Sr$_{2}$IrCd (Cm, #8) / r2SCAN meta-GGA / unit-cell volume (Z = 2): 286.7 Å³
WMoTiC$_{3}$ (P$\bar{6}$, #174) / r²SCAN+rVV10 / unit-cell volume (Z = 1): 62.68 Å³
GeSi35C36 (P3m1) / r2SCAN meta-GGA / unit-cell volume: 748.8 Å³ / number of atoms in the cell: 72 / volume per atom: 10.40 Å³
MgPb (R-3m) / PET-MAD-S 1.6 (machine-learned potential) (remark: doubtful: it relaxed to a cell whose proportions differ from the given one's by over 8%) / unit-cell volume (hexagonal axes, Z = 3): 156.4 Å³
Au (Fm-3m) / EAM (force field) / unit-cell volume (4 atoms): 67.92 Å³ / volume per atom: 16.98 Å³
barium tungstate-II / r2SCAN meta-GGA / unit-cell volume (Z = 8): 712.8 Å³
Mg$_{3}$IrO$_{6}$ (R$\bar{3}$, #148) / r2SCAN meta-GGA / unit-cell volume (hexagonal axes): 649.2 Å³ / number of formula units Z: 6
MgHf$_{2}$O$_{5}$ (Cmcm, #63) / DFT (PBE) / unit-cell volume: 434.8 Å³ / number of formula units Z: 4
Ba$_{4}$Zn$_{2}$Sb$_{3}$P (Cm, #8) / HSE06 hybrid DFT / unit-cell volume: 685.4 Å³ / number of formula units Z: 2 / volume per atom: 34.27 Å³
TlErTe2 (R-3m) / r²SCAN+rVV10 / unit-cell volume (hexagonal axes): 401.4 Å³ / number of atoms in the cell: 12 / volume per atom: 33.45 Å³
GdNi (Cmcm) / HSEsol / unit-cell volume (8 atoms): 157.8 Å³
Hg$_{2}$MgSeTe$_{2}$ (Imm2, #44) / DFT (PBE) / unit-cell volume (Z = 2): 403.2 Å³
ordered ZrRhAs$_{0.5}$P$_{0.5}$ (P$\bar{4}$m2, #115) / DFT (PBEsol) / unit-cell volume (6 atoms): 106.7 Å³ / volume per atom: 17.78 Å³
Ta4Nb7Mo (I4/mmm) / SevenNet-0 (machine-learned potential) / unit-cell volume: 432.8 Å³ / number of atoms in the cell: 24
CoMnV2O7 (C2) / DFT-LDA / unit-cell volume: 237.9 Å³ / number of formula units Z: 2
BAl3Sb2As2 (Amm2) / r²SCAN+D3(BJ) / unit-cell volume (Z = 2): 369.7 Å³ / volume per atom: 23.11 Å³
Rb3Au3Sb2 (R-3m) / DFT (PBE) / unit-cell volume (hexagonal axes): 845.1 Å³ / number of atoms in the cell: 24 / volume per atom: 35.21 Å³
Ni3Sn-type Ti$_{3}$In / DFT (PBEsol) / unit-cell volume (Z = 2): 139.4 Å³
Ti$_{3}$V$_{3}$MoCo (Fmm2, #42) / r²SCAN+rVV10 / unit-cell volume (64 atoms): 909.9 Å³ / volume per atom: 14.22 Å³
Hf2Zr2TiCrN6 (C2) / DFT (PBEsol) (remark: not the ground state) / unit-cell volume (24 atoms): 259.6 Å³
Fe$_{5}$Ge (C2/m, #12) / HSE06 hybrid DFT (remark: doubtful) / unit-cell volume (12 atoms): 150.8 Å³
BaSrScNbO$_{6}$ (Cm, #8) / MACE-MPA-0+D3(BJ) (machine-learned potential) / unit-cell volume (20 atoms): 275.5 Å³
alpha-ThSi2-type lanthanum disilicide / HISS / unit-cell volume: 258.8 Å³ / number of formula units Z: 4 / volume per atom: 21.57 Å³
BaCuPuS$_{3}$ (Cmcm, #63) / r2SCAN meta-GGA / unit-cell volume (24 atoms): 576.2 Å³
Sn3HgSTe3 (R3m) / DFT (PBEsol) / unit-cell volume (hexagonal axes, Z = 3): 670.6 Å³
Al$_{2}$Te$_{2}$ClI (P1, #1) / PET-MAD-S 1.6+D3(BJ) (machine-learned potential) / unit-cell volume: 205.5 Å³ / number of formula units Z: 1
Ca$_{2}$Cu$_{3}$ZnSi$_{4}$ (P$\bar{4}$m2, #115) / r2SCAN meta-GGA / unit-cell volume: 162.6 Å³ / number of atoms in the cell: 10
LaMgPt$_{2}$Ga$_{2}$ (P$\bar{3}$m1, #164) / r2SCAN meta-GGA / unit-cell volume (6 atoms): 117.8 Å³
Ti2AgAl (P3m1) / r²SCAN+SOC / unit-cell volume: 67.12 Å³ / number of formula units Z: 1
α-WSnO$_{4}$ / HSE06 hybrid DFT / unit-cell volume: 332.9 Å³ / number of atoms in the cell: 24
C15 YIr$_{2}$ (Fd$\bar{3}$m, #227) / r2SCAN meta-GGA / unit-cell volume (Z = 8): 428.4 Å³
AuCu3-type YIn3 (Pm-3m) / vdW-DF-C09 / unit-cell volume: 96.17 Å³ / number of atoms in the cell: 4